DFT results

MnFeGe in Pnma; r2SCAN; magnetization M 1.80 μB per atom
TiCrRhGa in No. 216; r2SCAN; reflectance at 450 nm 50 %; reflectance at 550 nm 51 %; reflectance at 633 nm 54 %; reflectance at 650 nm 54 %
Er16Ru3Rh3Pt42 in No. 160; r2SCAN; mass density 17.82 g/cc; formation energy ΔEcp relative to the most competing phases 40 meV atom⁻¹; electronic DOS g(EF) 0.69 per eV per atom
EuPd2Pt3 in No. 191; r2SCAN; electric field gradient Vzz at Pd -4.62 ×10²¹ V/m²; EFG asymmetry parameter η at the Pd site 0.03
Mn5V(PO4)6 in No. 1; r2SCAN+U; me* at 3° from [110] 0.82 mₑ; me* at 3° from [1−10] 0.86 mₑ; effective electron mass at 2° to the ab-plane normal 46 mₑ
Bi2Si3O9 in No. 176, phosphorus dopant on a silicon site; r2SCAN with HSE06 band edges; (+1/0) CTL above the VBM 3.94 eV; (+1/0) CTL below the CBM 1.15 eV
MnZn3 in P63/mmc; r2SCAN; calculated band gap 0.00 eV
Sc3Zn11 in No. 71; r2SCAN; Zn–Zn nearest-neighbor distance 2.42 Å; dNN(Sc–Zn) 2.90 Å
Cu3VPO8 in No. 2, random solid solution; HSE06; calculated band gap 3.39 eV
CeAsO4 in No. 14; r2SCAN+U; average QTAIM charge of Ce 2.29 e; average QTAIM charge of As 2.82 e; average QTAIM charge of O -1.28 e
τ-boride Sc2Ni21B6; r2SCAN; modulus of elasticity in shear 94.8 GPa; Young's modulus (Y) 250 GPa; Poisson's coefficient ν 0.32; mass density 8.04 g/cc; hydrostatic bulk modulus 230 GPa; universal elastic anisotropy index 0.01
K4CuMg3F12 in No. 139; r2SCAN+U; magnetization M 0.05 μB per atom
RbLiSO4 in F-43m; r2SCAN+rVV10; calculated band gap 5.48 eV
FeNiP in No. 189; r2SCAN; unscreened plasma frequency 1.73 eV; Fermi velocity vF (rms) 1.73 ×10⁵ m/s; electrical resistivity times electron MFP 31.9 ×10⁻¹⁶ Ω m²; minimum plasma frequency 1.71 eV; largest principal plasma frequency 1.78 eV; resistivity × MFP along the best axis 28.0 ×10⁻¹⁶ Ω m²
SrPbTeO6 in No. 149; PBEsol; Debye temperature ΘD from the average sound velocity 334.5 K
CaZnF5 in C2/c; r2SCAN; density of states within about 0.4 eV of the Fermi energy 0.553 states/eV per atom; Voigt–Reuss–Hill shear modulus 24.49 GPa; Young's modulus (Voigt–Reuss–Hill average) 66.30 GPa; Hill-averaged Poisson ratio 0.353; polycrystalline longitudinal sound velocity 5.683 km/s; isotropic aggregate VS 2.707 km/s